Calculated properties

tetragonal MgGa2SiAs4 (#121), vanadium incorporated on the magnesium sublattice, in the growth that favours it most; r²SCAN with HSE06 band edges (remark: further charges may be stable); E_f(q = +2, EF = E_VBM) 0.90 eV; E_f(q = +1, EF = E_VBM) 0.44 eV; E_f(q = 0, EF = E_VBM) 1.31 eV; E_f(q = -1, EF = E_VBM) 3.13 eV; E_f(q = -2, EF = E_VBM) 5.36 eV
orthorhombic Zr3O3N2 (#63), carbon incorporated on the oxygen sublattice, site 4c at 0 0.75 0.25, in the growth that favours it most; r²SCAN with HSE06 band edges (remark: further charges may be stable); E_f(q = +4, EF = E_VBM) -3.59 eV; E_f(q = +3, EF = E_VBM) -1.41 eV; E_f(q = +1, EF = E_VBM) 2.02 eV; E_f(q = 0, EF = E_VBM) 4.46 eV; E_f(q = -1, EF = E_VBM) 5.99 eV
monoclinic BaMg3TiN4 (#8), magnesium-on-titanium antisite, in the growth that favours it most; r²SCAN with HSE06 band edges (remark: further charges may be stable); E_f(q = -1, EF = E_VBM) 3.00 eV; E_f(q = -2, EF = E_VBM) 4.05 eV
TaON (C2/m), interstitial N, in the growth that favours it most; r²SCAN with HSE06 band edges (remark: further charges may be stable); E_f(q = +3, EF = E_VBM) -1.83 eV; E_f(q = +2, EF = E_VBM) 0.22 eV; E_f(q = +1, EF = E_VBM) 1.26 eV; E_f(q = 0, EF = E_VBM) 3.23 eV; E_f(q = -1, EF = E_VBM) 4.85 eV
InAl3N4 (Cm), O on N's site, site 2a at 0.42 0 0.73, in equilibrium with the phases into which the crystal would decompose; r²SCAN with HSE06 band edges (remark: further charges may be stable); E_f(q = +1, EF = E_VBM) -1.65 eV
CaAgBi (P63mc), Ag vacancy, in the growth that favours it most; r²SCAN+rVV10 with HSE06 band edges (remark: Its formation energy is below zero at every Fermi level, so either the crystal takes up this defect in bulk, or a competing phase that would limit it isn't listed); E_f(q = 0, EF = E_VBM) -0.38 eV; E_f(q = -1, EF = E_VBM) -0.38 eV
cubic RhSbSe (#198), missing antimony atom, in the growth that favours it most; r²SCAN with HSE06 band edges; E_f(q = +3, EF = E_VBM) 2.70 eV; E_f(q = +2, EF = E_VBM) 2.12 eV; E_f(q = +1, EF = E_VBM) 2.12 eV; E_f(q = 0, EF = E_VBM) 2.74 eV; E_f(q = -1, EF = E_VBM) 3.60 eV; E_f(q = -2, EF = E_VBM) 4.54 eV
Ba3(BO3)P (P63/mmc), O on P's site, in the growth that favours it most; r²SCAN with HSE06 band edges; E_f(q = 0, EF = E_VBM) 1.62 eV; E_f(q = -1, EF = E_VBM) 3.61 eV
monoclinic Ca4SiN4 (#14), sulfur incorporated on the nitrogen sublattice, site 4e at 0.4 0.53 0.6, in the growth that favours it most; r²SCAN with HSE06 band edges (remark: further charges may be stable); E_f(q = 0, EF = E_VBM) 2.35 eV
CuGaTeS (Cc), Cu vacancy, in the growth that favours it most; r²SCAN with HSE06 band edges; E_f(q = 0, EF = E_VBM) 0.58 eV; E_f(q = -1, EF = E_VBM) 0.61 eV
monoclinic barium bismuth oxide (#12), missing oxygen atom, site 8j at 0.04 0.26 0.3, in the growth that favours it most; r²SCAN with HSE06 band edges (remark: further charges may be stable); E_f(q = +2, EF = E_VBM) -0.59 eV; E_f(q = +1, EF = E_VBM) 0.08 eV; E_f(q = 0, EF = E_VBM) 0.76 eV
monoclinic barium calcium carbonate (#11), lanthanum incorporated on the calcium sublattice, in the growth that favours it most; r²SCAN with HSE06 band edges (remark: further charges may be stable); E_f(q = +1, EF = E_VBM) -2.34 eV; E_f(q = 0, EF = E_VBM) 2.59 eV; E_f(q = -1, EF = E_VBM) 7.33 eV; E_f(q = -2, EF = E_VBM) 13.09 eV; E_f(q = -3, EF = E_VBM) 18.93 eV